DFT results

Formula; Symmetry; Method; Remark; Net magnetic moment [μB/formula unit]
SmAuSb2; P4/nmm; r2SCAN+rVV10; 4f moments left out; 0.00
orthorhombic Ag₂Ir₃Ru₅; No. 65; PBE; another spin order may be lower; 1.63
HfSiTe; P4/nmm; r2SCAN; -; 0.00
rhombohedral Fe₃Mn₃O₈; No. 166; vdW-DF-cx; not the ground state; 24.06
triclinic Al₃Ga₂₈LuO₄₈; No. 1; r2SCANh; -; 0.00
TlAgTcCl6; P-31c; r2SCAN+rVV10; -; 0.00
cubic CuRh₂Te₄; No. 227; r2SCAN; -; 0.00
orthorhombic AsHf₂SbSi₂; No. 51; r2SCAN; -; 0.00
MnNi5; Cmmm; r2SCAN; -; 7.00
orthorhombic Ni₂O₉Sc₂Sr₄; No. 69; r2SCAN; -; 0.00
beta-CsH₃Si; -; r2SCAN+rVV10; -; 0.00
monoclinic BiLiO₂; No. 15; r2SCAN+rVV10; -; 0.00
Ba16Ga8TaNb7O48; I4mm; r2SCAN; -; 0.00
trigonal Al₂H₂N₈Ti₅; No. 164; r2SCAN; -; 0.00
tetragonal Cs₃I₅Mg; No. 140; r2SCAN+rVV10; -; 0.00
ScPO4; F-43m; r2SCAN; -; 0.00